{"formula": "Mg7Ga", "sg": "Fm-3m", "xc": "DFT (PBEsol)", "lowest optical phonon frequency at Γ (imaginary shown as negative) [1/cm]": 85.31, "electron-phonon coupling constant λ": 0.411, "electron mean free path at 300 K [nm]": 13.32}
{"formula": "K3NaZn2F8", "sg": "P-3m1", "xc": "r2SCAN meta-GGA", "CBM effective mass [m₀]": 0.64}
{"formula": "Lu2Mo4O15", "sg": "P2_1/c", "xc": "r2SCAN meta-GGA", "crystal density [g/cm^3]": 5.00, "energy relative to competing phases [meV per atom]": -2, "E_coh [eV atom⁻¹]": 6.10}
{"formula": "BaAg2SnS4", "sg": "I222", "xc": "r2SCAN meta-GGA", "effective LO phonon energy ħω_LO [meV]": 22}
{"formula": "Sr2CoZnN", "sg": "P4/mmm", "xc": "r2SCAN meta-GGA", "Curie-Weiss temperature θ_CW [K]": -772, "width of the magnon spectrum [meV]": 556}
{"formula": "RaGeS3", "sg": "P2_1/c", "xc": "HSE06 hybrid DFT", "computed direct band gap [eV]": 3.57}
{"formula": "YZnRhGe2", "sg": "I-4m2", "case": "(100) slab, 6.0 Å film", "xc": "DFT (PBEsol)", "surface energy σ [J m-2]": 1.5}
{"formula": "RuPt", "sg": "P4/nmm", "case": "neutral vacancy on the ruthenium sublattice (VRu), 36-atom cell", "xc": "r2SCAN meta-GGA", "average DOS within approximately ±0.4 eV of the Fermi level [states/eV per atom]": 0.970}
{"formula": "Ca3Sr3As4P2", "sg": "P-62m", "xc": "DFT (PBEsol)", "modulus of rigidity (Hill average) [GPa]": 28.72, "VRH-averaged elastic modulus E [GPa]": 71.93, "elastic modulus C11 [GPa]": 89.01, "elastic modulus C12 [GPa]": 37.24, "elastic modulus C13 [GPa]": 26.35, "elastic modulus C33 [GPa]": 79.80}
{"formula": "CsK2IrH6", "sg": "Fm-3m", "xc": "r2SCAN shifted to the HSE06 gap", "static index of refraction (electronic only)": 1.84, "ε_inf": 3.39, "refractive index at 589 nm": 1.89, "Abbe number (ν_d)": 25, "energy at which direct absorption first reaches 1 per micrometre [eV]": 4.98, "computed blueshift of the absorption onset from the bandgap [eV]": 0.25}
{"formula": "Mg3Y4Bi", "sg": "R-3m", "xc": "r2SCAN meta-GGA", "length of lattice vector a [Å]": 5.381, "c-axis lattice parameter [Å]": 26.36, "crystal density [g/cm^3]": 4.805, "average nearest-neighbor distance [Å]": 3.218, "shortest nearest-neighbor distance [Å]": 3.149}
{"formula": "BaSrMn2O6", "sg": "P6_3/mmc", "xc": "r2SCAN+U", "avg. on-site spring constant k of Ba [N/m]": 121, "avg. on-site spring constant k of Sr [N/m]": 82, "avg. on-site spring constant k of Mn [N/m]": 436, "avg. on-site spring constant k of O [N/m]": 191}
{"formula": "Sr2P4O12·6H2O", "sg": "P-1", "case": "hole carriers", "xc": "r2SCAN with spin–orbit coupling", "remark": "The holes are so heavy that they may hop rather than move in bands, which the calculation assumes", "Seebeck coefficient at 900 K and a carrier concentration of 1e+18 cm⁻³ [uV/K]": 823, "Seebeck coefficient at 900 K and a carrier concentration of 1e+19 cm⁻³ [uV/K]": 625, "Seebeck coefficient at 900 K and a carrier concentration of 1e+20 cm⁻³ [uV/K]": 427, "Seebeck coefficient at 900 K and a carrier concentration of 1e+21 cm⁻³ [uV/K]": 230}
{"formula": "HfP2", "sg": "Pnma", "xc": "HSE06 with spin–orbit coupling", "S_a (undoped, 300 K) [uV/K]": -19, "S_a (undoped, 600 K) [uV/K]": -36, "S_a (undoped, 900 K) [uV/K]": -48, "intrinsic b-axis thermopower at 300 K [uV/K]": 33, "intrinsic b-axis thermopower at 600 K [uV/K]": 55, "intrinsic b-axis thermopower at 900 K [uV/K]": 62}
{"formula": "TaFe2Ru", "sg": "P4mm", "xc": "r2SCAN meta-GGA", "electronic density of states N(E_F) with SO coupling [per eV per atom]": 0.25, "cohesive energy including spin-orbit coupling [eV atom⁻¹]": 5.87}
{"formula": "SrPb2Se3", "sg": "Immm", "xc": "r2SCAN+rVV10", "energy above hull (E_hull) [meV per atom]": 10, "E_coh [eV atom⁻¹]": 3.94, "crystal density [g/cm^3]": 6.93, "E_form (SOC) [eV atom⁻¹]": -1.160}
{"formula": "α-Al2O3", "sg": "R-3c", "case": "Fe on Al's site", "xc": "r2SCAN with HSE06 band edges", "E(+2/+1) - E_VBM [eV]": 1.19, "E_CBM - E(+2/+1) [eV]": 6.91, "E(+1/0) - E_VBM [eV]": 1.88, "E_CBM - E(+1/0) [eV]": 6.21, "E(0/−1) - E_VBM [eV]": 4.58, "E_CBM - E(0/−1) [eV]": 3.52}
{"formula": "HfZrO4", "sg": "Pc", "case": "Y on Hf's site next to Y on Zr's site, an ordered alloy", "xc": "PBE0", "E_b ((Y_Hf–Y_Zr)^{×} formed from Y_Hf^{×} + Y_Zr^{×}, positive if bound) [eV]": 0.53, "E_b ((Y_Hf–Y_Zr)′′ formed from Y_Hf′ + Y_Zr′, positive if bound) [eV]": -0.12}
{"formula": "RbKRuF6", "sg": "P312", "xc": "r2SCAN meta-GGA", "principal EFG component V_zz at the F site [×10²¹ V/m²]": 13.8, "η_Q(F)": 0.33}
{"formula": "MgCd2STe2", "sg": "C2", "xc": "TASK", "hole effective mass m_h* harmonically averaged over directions [m₀]": 0.504}
{"formula": "Ba3AgBi2O9", "sg": "P-3m1", "xc": "r2SCAN meta-GGA", "volume [Å³ per atom]": 16}
{"formula": "Zr2TiIr2In3", "sg": "Amm2", "xc": "r2SCAN meta-GGA", "product of resistivity and electron mean free path along the least favourable axis [×10⁻¹⁶ Ω m²]": 71.2}
{"formula": "Ni2PdO4", "sg": "Cmmm", "case": "at 600 K", "xc": "r2SCAN+U", "frequency ω at which the normalized cumulative κ_L reaches 50% [1/cm]": 90, "frequency ω at which the normalized cumulative κ_L reaches 90% [1/cm]": 276}
{"formula": "Mn2ZnGe", "sg": "P4/mmm", "xc": "r2SCAN meta-GGA", "unscreened plasma energy of the conduction electrons [eV]": 3.33, "minimum unscreened plasma energy over polarizations [eV]": 2.97, "lowest plasmon energy [eV]": 16.55, "opaque-surface solar absorptance α_sol [%]": 46, "T_lum (film thickness 10 nm) [%]": 26, "width of the hyperbolic frequency range [eV]": 0.00}
{"formula": "chalcopyrite AgInSe2", "xc": "r2SCAN+rVV10", "CBM effective mass [m₀]": 0.07}
{"formula": "monoclinic WO3", "sg": "P2_1/c", "xc": "r2SCAN+D3", "remark": "D3 may have made this false", "ΔE_f [eV atom⁻¹]": -2.3, "expt.": "formation enthalpy -201.45 kcal/mol (298 K, yellow form)"}
{"formula": "cubic Laves phase LaAl2", "xc": "HSEsol", "ΔE_f [eV atom⁻¹]": -0.6, "expt.": "formation enthalpy -150.62 kJ/mol (298 K)"}
{"formula": "Sc2Os5B4", "sg": "Pbam", "xc": "r2SCAN meta-GGA", "crystal density [g/cm^3]": 13.90, "energy relative to competing phases [meV per atom]": 11, "E_coh [eV atom⁻¹]": 7.20, "density of states at the Fermi energy [per eV per atom]": 0.15}
{"formula": "Sr2NiAuIn4", "sg": "Amm2", "xc": "r2SCAN meta-GGA", "average Bader charge of Sr [e]": 1.36, "average Bader charge of Ni [e]": -0.72, "average Bader charge of Au [e]": -1.30, "average Bader charge of In [e]": -0.17}
{"formula": "Al4BP5", "sg": "R3m", "xc": "optB86b-vdW", "remark": "doubtful: it includes the strain energy of another functional's geometry", "ΔE_f [eV atom⁻¹]": -0.4}
{"formula": "RbKHgO", "sg": "Imm2", "xc": "r2SCAN+rVV10 shifted to the HSE06 gap", "computed blueshift of the absorption onset from the bandgap [eV]": 0.57, "energy at which direct absorption first reaches 10 per micrometre [eV]": 1.76, "maximum theoretical PV efficiency for a 0.5-micrometer-thick absorber (direct absorption only) [%]": 16.7}
{"formula": "Rb3AlF7", "sg": "P4/mbm", "xc": "r2SCAN meta-GGA", "unscreened plasma frequency [eV]": 0.68, "v_F,rms [×10⁵ m/s]": 0.51, "ρ_0 × λ [×10⁻¹⁶ Ω m²]": 60.4, "plasma frequency along the direction where it is lowest [eV]": 0.29, "maximum plasma frequency [eV]": 0.80, "ρ × λ (best axis) [×10⁻¹⁶ Ω m²]": 43.7}